DFT results

formula	symmetry	system	theory	remark	result	expt.
SrCu3SbO5	P21, #4	-	r2SCAN	-	formation energy per atom -1.44 eV/atom	-
Pr2Cu2Ge3	Cmcm	-	r²SCAN with the coupling to phonons	-	r2SCAN Sommerfeld coefficient 3.87 mJ/(mol K²)	-
Bi2Ti3(PO4)6	R3, #146	-	r2SCAN	-	elastic constant C15 0.8 GPa	-
Ag3ReCl8	C222, #21	-	r²SCAN+rVV10	-	avg. Bader vol. (Ag) 18.8 Å3; avg. Bader vol. (Re) 13.1 Å3; avg. Bader vol. (Cl) 27.7 Å3	-
LaMnInSe3	P21/m, #11	-	r²SCAN+rVV10	-	absolute value of the nuclear quadrupole coupling constant of manganese 23.5 MHz; maximum manganese nuclear quadrupole resonance (NQR) frequency 6.82 MHz; electric field gradient Vzz at In 5.63 ×10²¹ V/m²; EFG asymmetry parameter η at the In site 0.92; absolute value of the nuclear quadrupole coupling constant of indium 105 MHz; maximum indium nuclear quadrupole resonance (NQR) frequency 16.2 MHz	-
TlH2Br3	C2/c, #15	-	r²SCAN+rVV10	-	valence-band separation Ev1 − Ev2 0.02 eV	-
YIr2Al4	Pnma	-	r2SCAN	-	formation energy per atom -0.86 eV/atom	-
Li3NiOF3	P4/mmm, #123	-	r²SCAN+U	-	electric field gradient Vzz at Ni 10.3 ×10²¹ V/m²; EFG asymmetry parameter η at the Ni site 0.01; absolute value of the nuclear quadrupole coupling constant of nickel 40.3 MHz; maximum nickel nuclear quadrupole resonance (NQR) frequency 20.2 MHz; electric field gradient Vzz at O -6.56 ×10²¹ V/m²; EFG asymmetry parameter η at the O site 0.05	-
Ca3MnC4	C2/m, #12	-	HSEsol	-	density of states within about 0.2 eV of the Fermi energy 0.175 states/eV per atom; electron spin polarization in an energy window around EF -18.88 %; largest atomic spin magnetic moment 3.133 Bohr magnetons	-
HoNiGa4	Cmcm, #63	-	r2SCAN	-	formation energy per atom -0.57 eV/atom	-
Zn3Se2S	Cc	-	r2SCAN	-	distance to the convex hull 5 meV/atom; cohesive energy of the solid 2.96 eV/atom; volumetric mass density 4.94 g/cc	-
HfVO4	P2/c, #13	temperature: 300	Boltzmann equation in r²SCAN+U	without scattering by spins	mean phonon thermal conductivity κph at 300 K calculated using r2SCAN with a Hubbard U correction 8.27 W m-1 K-1; smallest principal value of the lattice thermal conductivity tensor at 300 K from the Boltzmann transport equation with r²SCAN+U 6.02 W m-1 K-1; lattice thermal conductivity anisotropy κ_max/κ_min at 300 K (r2SCAN+U, BTE) 1.61	-
TlI-type silver chloride	-	-	r²SCAN shifted to the HSE06 gap	-	long-wavelength index of refraction 2.14; ε∞ 4.57; optical constant n at 589 nm 2.21; birefringence Δn at long wavelengths 0.095; birefringence at a wavelength of 589 nm 0.107; direct absorption onset at α = 1 μm⁻¹ 3.78 eV	AgCl (Fm-3m): refractive index 2 (rounded); AgCl (NaCl type, Fm-3m): electronic permittivity 4.04
Bi3InO	Pm-3m, #221	-	HSE06	-	calculated band gap 0.00 eV	-
Al7BN8	Cm	Cr on Al's site, site 4b at 0.34 0.24 0.17	HSE06	-	no-phonon line energy for electron trapping by the defect in charge state +1 2.91 eV; mean phonon energy Eph for capture of an electron by the +1 charge state 86 meV	-
MgZr2Ga	P4/mmm, #123	-	PBEsol	-	lowest zone-center optical phonon frequency (negative if imaginary) 146.6 1/cm; phonon resistivity ρph perpendicular to c at T = 300 K 22.68 uOhm cm; phonon contribution to the c-axis resistivity at 300 K 57.44 uOhm cm; electron-phonon coupling constant λ 0.520; electron mean free path (EMFP) at 300 K 4.315 nm	-
tetragonal lead titanate	-	V(Pb) defect, in the growth that favours it most	r²SCAN with HSE06 band edges	further charges may be stable	E_form (EF at midgap) 0.35 eV	-
Rh3AuGa2	P4/mmm, #123	-	r2SCAN	-	volume 14.3 Å³/atom	-
Mg3As2	P42/nmc	-	r2SCAN	-	m*_DOS (electrons) 0.31 m_e; Nc at 300 K 4.3e+18 cm⁻³; spacing of the two lowest CBs 0.11 eV; hole mass 1.0 m_e; hole DOS effective mass 3.3 m_e; effective density of states at the valence band edge at 300 K 1.5e+20 cm⁻³	-
Sc2Mn3Co	Cmcm, #63	-	r2SCAN	-	absolute value of the nuclear quadrupole coupling constant of cobalt 29.3 MHz; maximum cobalt nuclear quadrupole resonance (NQR) frequency 5.67 MHz	-
HZnOF	Pnma, #62	+1.5% shear strain between [100] and [010]	LDA	-	calculated band gap 2.50 eV	unstrained HZnOF (Pna21): optical gap 3.25 eV (298 K, indirect transition assumed in Tauc analysis, UV-Vis Tauc plot)
Y5ScN6	C2/m, #12	-	r2SCAN	-	elastic constant C11 352 GPa; elastic constant C12 87.9 GPa; elastic constant C13 83.6 GPa; elastic constant C22 351 GPa; elastic constant C23 84.0 GPa; elastic constant C33 355 GPa	-
SrBi6O4(PO4)4	P-1, #2	O(i) defect	HSE06	further charges may be stable	(3+/2+) defect level above the top of the valence band 0.75 eV; (3+/2+) defect level below the bottom of the conduction band 4.18 eV; (2+/0) defect level above the top of the valence band 0.96 eV; (2+/0) defect level below the bottom of the conduction band 3.97 eV; (0/2-) defect level above the top of the valence band 2.24 eV; (0/2-) defect level below the bottom of the conduction band 2.70 eV	-
PtAg3	P-6m2, #187	Mg(Ag) defect (next to 12 Ag), 16.7% Mg	PBEsol	-	density of states within about 0.4 eV of the Fermi energy 0.361 states/eV per atom	-
Ti4MoCo3	P4/mmm, #123	-	r2SCAN	-	volume 14.0 Å³/atom	-
Ca6Sn2NF	Fm-3m, #225	-	r²SCAN shifted to the HSE06 gap	-	α_direct at λ = 589 nm 27 per μm; ideal PCE at 0.5 μm absorber thickness (direct transitions only) 19.2 %	-
cubic CdS(110)/cubic InP(110)	-	-	r²SCAN+rVV10	-	separation work 1.39 J m⁻²; closest atomic contact across the interface 2.52 angstrom; interface dipole 0.20 eV	-
A15 Mo3Ge	-	-	r²SCAN+DMFT at 600 K with a fixed double counting	-	proportion of states on the magnetic ions at the poorer edge of the DMFT band gap, defined as 0 if the gap is absent or set by a broad band 0.00 %	-
CsCl-type iron rhodium	-	-	vdW-DF-cx	-	bulk elastic modulus 205 GPa	-
Pd2Ni3GeSi3	Amm2, #38	(010)-oriented surface, 5.4 Å film	vdW-DF3-opt2	-	density of states within about 0.2 eV of the Fermi energy 0.641 states/eV per atom	-
Rb5CuO2(CO3)	Pmm2	-	r²SCAN shifted to the HSE06 gap	-	calculated absorption onset energy minus bandgap 0.79 eV; direct absorption onset at α = 10 μm⁻¹ 4.11 eV; α_direct at λ = 589 nm 0.00 per μm; ideal PCE at 0.5 μm absorber thickness (direct transitions only) 4.1 %	-
Cs3Ho2Br9	R-3c, #167	-	r²SCAN+rVV10	-	phonon free energy Fph(50 K) 14 meV/atom; phonon free energy Fph(100 K) 3 meV/atom; phonon free energy Fph(200 K) -32 meV/atom; phonon free energy Fph(298 K) -80 meV/atom; phonon free energy Fph(600 K) -271 meV/atom; phonon free energy Fph(1000 K) -584 meV/atom	-